- Ru$_5$Mo$_2$SiB$_2$ (P4/mbm, no. 127): r2SCAN meta-GGA volume of the conventional unit cell (Z = 2) 242.4 Å³
- GeBi$_2$Se$_2$Te$_2$ (I$\bar{4}$m2, no. 119): DFT (PBE) volume of the conventional unit cell 427.8 Å³, number of formula units Z 2, volume per atom 30.56 Å³
- tetragonal WSrO$_4$: optB88-vdW volume of the conventional unit cell 354.7 Å³, number of atoms in the cell 24
- AgLa$_4$O$_7$ (C2/m, no. 12): DFT (PBEsol) volume of the conventional unit cell (Z = 2) 367.9 Å³, volume per atom 15.33 Å³
- SbP3 (R3): r2SCAN meta-GGA volume of the conventional unit cell (hexagonal axes, 12 atoms) 278.3 Å³, volume per atom 23.19 Å³
- Zr2Ir6B (Fm-3m): r2SCAN meta-GGA volume of the conventional unit cell (36 atoms) 526.0 Å³
- RaAl2Se4 (P2/m): HSEsol volume of the conventional unit cell (Z = 1) 219.9 Å³
- monoclinic MnNa$_2$SSnTe$_3$ (Cm): DFT (PBEsol) volume of the conventional unit cell (16 atoms) 476.5 Å³
- CuFe$_2$Ge$_2$ (Pmma, no. 51): r2SCAN meta-GGA volume of the conventional unit cell 135.1 Å³, number of formula units Z 2
- ZnNiPtHf (F$\bar{4}$3m, no. 216): HSE06 hybrid DFT volume of the conventional unit cell (Z = 4) 243.3 Å³
- tetragonal Cs$_2$TaBr$_4$I$_2$ (I4/mmm): PET-MAD-S 1.6 (machine-learned potential) volume of the conventional unit cell (Z = 2) 683.5 Å³, volume per atom 37.97 Å³
- C10H10AuN2Se8 (No. 2): r²SCAN+D3(BJ) volume of the conventional unit cell 919.6 Å³, number of formula units Z 2
- Eu2WO2N2 (I4/mmm): r²SCAN+rVV10 volume of the conventional unit cell (Z = 2) 191.1 Å³, volume per atom 13.65 Å³
- Ta3W2C5 (Immm): revPBE volume of the conventional unit cell 220.4 Å³, number of formula units Z 2
- Al$_3$Sc$_5$N$_8$ (R$\bar{3}$m, no. 166): r2SCAN meta-GGA volume of the conventional unit cell (hexagonal axes) 492.2 Å³, number of formula units Z 3, volume per atom 10.25 Å³
- P$_2$S$_3$ (C2/m, no. 12): r²SCAN+D4 volume of the conventional unit cell (Z = 4) 407.1 Å³
- AgMg$_2$Sb (Fm$\bar{3}$m, no. 225): r2SCAN meta-GGA volume of the conventional unit cell (Z = 4) 339.9 Å³
- Zn$_6$Te$_5$O (P31m, no. 157): DFT (PBEsol) volume of the conventional unit cell (Z = 1) 293.6 Å³, volume per atom 24.46 Å³
- ZnHg$_3$STe$_3$ (R3m, no. 160): DFT (PBEsol) volume of the conventional unit cell (hexagonal axes) 733.4 Å³, number of formula units Z 3
- Al$_4$NiCoPt$_2$ (P4/mmm, no. 123): PET-OMat-S (machine-learned potential) volume of the conventional unit cell 107.0 Å³, number of atoms in the cell 8
- Zr$_2$GaAuO$_6$ (Pmm2, no. 25): DFT (PBEsol) volume of the conventional unit cell 136.0 Å³, number of atoms in the cell 10
- Ga$_2$AgLiO$_4$ (Pc, no. 7): r2SCAN meta-GGA volume of the conventional unit cell 196.2 Å³, number of formula units Z 2, volume per atom 12.26 Å³
- zinc-blende GaN: PET-OMAD-S+D3(BJ) (machine-learned potential) volume of the conventional unit cell 89.49 Å³, number of atoms in the cell 8
- InBO$_3$ (Pnnm, no. 58): r2SCAN meta-GGA volume of the conventional unit cell (20 atoms) 225.4 Å³